When Ca1 Cu1 Sr1 (No. 62) is calculated with DFT-PBE, the unit cell volume is 399.1 Å³ and the number of formula units Z is 4.
We ran DFT-PBE on Ca2 Ni1 P2 Zn1 (No. 187) and found that its unit cell volume (6 atoms) is 115.6 Å³ and its volume per atom is 19.26 Å³.